Simulation summary

| crystal | symmetry | functional | remark | result |
|---|---|---|---|---|
| K4BeAs2 | R-3m | HSE06 with spin–orbit coupling | - | intrinsic Seebeck coefficient at 900 K -786 μV/K |
| Al₂CO | R3̄m | HSE06 with spin–orbit coupling | - | intrinsic Seebeck coefficient at 900 K -494 μV/K |
| YMgCuP₂ | P3m1 | r²SCAN with spin–orbit coupling | The undoped crystal's own electrons and holes change the coefficient by 10 μV/K or more up to 10¹⁹ per cm³ at 600 K and up to 10¹⁹ at 900 K, and the second set's often at heavier doping and lower temperature too. Those values hang on the gap, and on giving electrons and holes the same relaxation time. r2SCAN usually makes a gap too narrow. HSE06 gives these bands a gap of 0.77 eV | intrinsic a-axis thermopower at 300 K 195 μV/K; intrinsic a-axis thermopower at 600 K 97 μV/K; intrinsic a-axis thermopower at 900 K 50 μV/K; intrinsic c-axis thermopower at 300 K -286 μV/K; intrinsic c-axis thermopower at 600 K -149 μV/K; intrinsic c-axis thermopower at 900 K -90 μV/K |
| chalcopyrite MgGeAs₂ | - | HSE06 with spin–orbit coupling | - | intrinsic Seebeck coefficient at 900 K -405 μV/K |
| PtTi₃S₈ | R3̄m | HSE06 with spin–orbit coupling | - | intrinsic Seebeck coefficient at 600 K 149 μV/K; intrinsic Seebeck coefficient at 900 K 106 μV/K |
| HgGeSe | C2/m | r²SCAN with spin–orbit coupling | The undoped crystal's own electrons and holes change the coefficient by 10 μV/K or more up to 10²⁰ per cm³ at 300 K, up to 10²⁰ at 600 K and up to 10²⁰ at 900 K, and the second set's often at heavier doping and lower temperature too. Those values, of which some even have their sign reversed, hang on the overlap, and on giving electrons and holes the same relaxation time. r2SCAN can close a real gap. HSE06 gives these bands no gap | Seebeck coeff. (intrinsic, 3rd most conductive direction, 300 K) -38 μV/K; Seebeck coeff. (intrinsic, 3rd most conductive direction, 600 K) -53 μV/K; Seebeck coeff. (intrinsic, 3rd most conductive direction, 900 K) -61 μV/K |
| NaBaP | P6̄2m | HSE06 with spin–orbit coupling | - | intrinsic Seebeck coefficient at 900 K -359 μV/K |
| AsSeS | P2₁ | HSE06 with spin–orbit coupling | - | Seebeck coefficient α (undoped, direction of maximum σ, T = 900 K) 344 μV/K; intrinsic S at T = 900 K along the principal axis with the second-largest σ -437 μV/K; Seebeck coeff. (intrinsic, 3rd most conductive direction, 900 K) -514 μV/K |
| AgCuZnSnTe4 | I-4 | r²SCAN with spin–orbit coupling | The undoped crystal's own electrons and holes change the coefficient by 10 μV/K or more up to 10²⁰ per cm³ at 300 K, up to 10²⁰ at 600 K and up to 10²⁰ at 900 K, and the second set's often at heavier doping and lower temperature too. Those values, of which some even have their sign reversed, hang on the overlap, and on giving electrons and holes the same relaxation time. r2SCAN can close a real gap. HSE06 gives these bands a gap of 0.24 eV | intrinsic Seebeck coefficient at 300 K -17 μV/K; intrinsic Seebeck coefficient at 600 K -25 μV/K; intrinsic Seebeck coefficient at 900 K -21 μV/K |
| ordered W₀.₇₅Mo₀.₂₅S₂ | P6̄m2 | HSE06 with spin–orbit coupling | - | intrinsic Seebeck coefficient at 900 K -57 μV/K |
| C₁₀H₈AgN₃O₂ | P2/c | r²SCAN with spin–orbit coupling | The undoped crystal's own electrons and holes change the coefficient by 10 μV/K or more up to 10¹⁹ per cm³ at 900 K, and the second set's often at heavier doping and lower temperature too. Those values hang on the gap, and on giving electrons and holes the same relaxation time. r2SCAN usually makes a gap too narrow. HSE06 gives these bands a gap of 2.16 eV | intrinsic Seebeck coefficient at 600 K 289 μV/K |
| YSbSe₃ | P2₁/m | r²SCAN with spin–orbit coupling | The undoped crystal's own electrons and holes change the coefficient by 10 μV/K or more up to 10¹⁸ per cm³ at 900 K, and the second set's often at heavier doping and lower temperature too. Those values hang on the gap, and on giving electrons and holes the same relaxation time. r2SCAN usually makes a gap too narrow. HSE06 gives these bands a gap of 1.27 eV | Seebeck coefficient α (undoped, direction of maximum σ, T = 600 K) -588 μV/K; Seebeck coefficient α (undoped, direction of maximum σ, T = 900 K) -392 μV/K; intrinsic S at T = 600 K along the principal axis with the second-largest σ 124 μV/K; intrinsic S at T = 900 K along the principal axis with the second-largest σ 49 μV/K; Seebeck coeff. (intrinsic, 3rd most conductive direction, 600 K) 926 μV/K; Seebeck coeff. (intrinsic, 3rd most conductive direction, 900 K) 666 μV/K |
| Cs₂Te₃ | Cmc2₁ | r²SCAN with spin–orbit coupling | The undoped crystal's own electrons and holes change the coefficient by 10 μV/K or more up to 10¹⁸ per cm³ at 600 K and up to 10¹⁹ at 900 K, and the second set's often at heavier doping and lower temperature too. Those values, of which some even have their sign reversed, hang on the gap, and on giving electrons and holes the same relaxation time. r2SCAN usually makes a gap too narrow. HSE06 gives these bands a gap of 1.08 eV | intrinsic Seebeck coefficient at 600 K -468 μV/K; intrinsic Seebeck coefficient at 900 K -352 μV/K |
| Mg₃Zr₂TiN₆ | C2/m | HSE06 with spin–orbit coupling | - | Seebeck coefficient α (undoped, direction of maximum σ, T = 900 K) -422 μV/K; intrinsic S at T = 900 K along the principal axis with the second-largest σ -346 μV/K; Seebeck coeff. (intrinsic, 3rd most conductive direction, 900 K) -313 μV/K |
| Sr₂CaAl₂As₄ | C2/m | r²SCAN with spin–orbit coupling | The undoped crystal's own electrons and holes change the coefficient by 10 μV/K or more up to 10¹⁸ per cm³ at 600 K and up to 10¹⁹ at 900 K, and the second set's often at heavier doping and lower temperature too. Those values, of which some even have their sign reversed, hang on the gap, and on giving electrons and holes the same relaxation time. r2SCAN usually makes a gap too narrow. HSE06 gives these bands a gap of 0.78 eV | Seebeck coefficient α (undoped, direction of maximum σ, T = 300 K) -842 μV/K; Seebeck coefficient α (undoped, direction of maximum σ, T = 600 K) -471 μV/K; Seebeck coefficient α (undoped, direction of maximum σ, T = 900 K) -349 μV/K; intrinsic S at T = 300 K along the principal axis with the second-largest σ 445 μV/K; intrinsic S at T = 600 K along the principal axis with the second-largest σ 316 μV/K; intrinsic S at T = 900 K along the principal axis with the second-largest σ 266 μV/K |
| SnSe₃ | P2₁/m | r²SCAN with spin–orbit coupling | The undoped crystal's own electrons and holes change the coefficient by 10 μV/K or more up to 10²⁰ per cm³ at 300 K, up to 10²⁰ at 600 K and up to 10²¹ at 900 K, and the second set's often at heavier doping and lower temperature too. Those values hang on the overlap, and on giving electrons and holes the same relaxation time. r2SCAN can close a real gap. HSE06 gives these bands no gap | intrinsic Seebeck coefficient at 300 K 13 μV/K; intrinsic Seebeck coefficient at 600 K 18 μV/K; intrinsic Seebeck coefficient at 900 K 18 μV/K |